Computed values

Q: What does r2SCAN meta-GGA give for Ca hopping between interstitial positions in ordered ferroelectric HfZrO4 in Pc (2+ charge state) (remark: r2SCAN's barrier changed by +0.34 eV from the smaller supercell to the larger, so it may not be converged in the cell's size)?
A: The migration barrier height along [1 0 0] is 2.20 eV, the upper-bound migration barrier for 2D percolation within the (0 1 0) plane is 2.31 eV and the upper bound to the energy barrier for migration in three dimensions is 2.46 eV.

Q: What does r2SCAN meta-GGA give for Mn3As in Cmcm?
A: The highest spin moment in any atom-centred sphere is 4.00 μ_B.

Task: estimate the r2SCAN meta-GGA result for In2AlGaN3Sb in Cm.
Answer: ρ 5.563 g/cc, ⟨dNN⟩ 2.062 Å, a-axis length 13.64 Å, lattice constant b 3.354 Å, c-axis lattice parameter 6.958 Å and lattice parameter β (conventional cell) 113.2 deg

Q: What does r2SCAN+rVV10 give for orthorhombic AuAlSe2 in Ibam?
A: The electron band mass is 0.32 m₀.

Task: estimate the r2SCAN + SOC result for monoclinic Th(C2O4)2·4H2O in C2/c.
Answer: r2SCAN+SOC band gap 3.72 eV

Q: What does r2SCAN meta-GGA give for LaSc2Cu9 in P63/mmc?
A: The per-atom electron population of the occupied La(5d) states is 2.7, the occupied La 5d band centre relative to EF is -2.67 eV, the per-atom electron population of the occupied La(4f) states is 0.2, the occupied La 4f band centre relative to EF is -2.38 eV, the per-atom electron population of the occupied Sc(3d) states is 1.9 and the occupied Sc 3d band centre relative to EF is -2.07 eV.

Q: What does r2SCAN meta-GGA give for orthorhombic YPdGa2(0 0 1) surface in Cmcm (Ga-terminated, with YPd beneath)?
A: The azimuthally averaged tensile surface stress is 1.0 N/m.

Q: What does r2SCAN meta-GGA give for PdGe in contact with InAlP2 (001)?
A: The interfacial energy σ is 0.695 J/m^2.

Task: estimate the r2SCAN meta-GGA result for monoclinic AgGe2AsS6 in C2/c.
Answer: splitting of the top two valence bands 0.30 eV

Q: What does r2SCAN+rVV10 give for the Ge (111) [Fd-3m]/Si (111) [Fd-3m] interface?
A: The smallest cross-interface atomic separation is 2.39 Å.

Task: estimate the Boltzmann equation in r2SCAN result for Mg2TaN3 in Cmc21.
Answer: relative coherence contribution to the lattice thermal conductivity at 300 K (BTE, r2SCAN) 0.45 %, lattice thermal conductivity anisotropy ratio κ_max/κ_min at 300 K (BTE, r2SCAN) 1.20, smallest principal value of the lattice thermal conductivity tensor at 300 K from the Boltzmann transport equation with r²SCAN 31.37 W m⁻¹ K⁻¹, mean phonon Γ/ω (r2SCAN, 300 K) 0.6 % and directionally averaged lattice thermal conductivity κL at 300 K from the r2SCAN phonon BTE 33.75 W m⁻¹ K⁻¹

Task: estimate the r2SCAN meta-GGA result for orthorhombic La2Ge3Si in Pmm2.
Answer: free-carrier plasma energy without interband screening 4.77 eV, lowest unscreened intraband plasma energy over electric-field directions 3.44 eV, lowest plasmon frequency 13.63 eV, −ε′/ε″ (633 nm) 0.30, solar absorptance of an opaque sample 39 % and daylight transmittance of a 10 nm film 29 %

Task: estimate the r2SCAN meta-GGA result for trigonal Ba3NpTi2O9 in P-3m1.
Answer: minimum titanium–oxygen bond distance d_min 1.96 Å, minimum neptunium–oxygen bond distance d_min 2.21 Å and minimum barium–oxygen bond distance d_min 2.84 Å

Q: What does HSE06 hybrid DFT give for a P-for-Si substitution in tetragonal MgGa2SiAs4 in I-42m?
A: The (+1/0) donor level above the valence band is 1.54 eV and the (+1/0) donor level below the conduction band is 0.01 eV.

Q: What does r2SCAN meta-GGA give for Ag4AsSe3 in Cc?
A: The minimum arsenic–selenium bond distance d_min is 2.41 Å, the minimum silver–selenium bond distance d_min is 2.56 Å and the minimum silver–arsenic bond distance d_min is 2.70 Å.

Task: estimate the r2SCAN meta-GGA result for Cu2CdSiTeS3 in Cm.
Answer: calculated smallest direct gap including spin–orbit coupling (SOC) 1.05 eV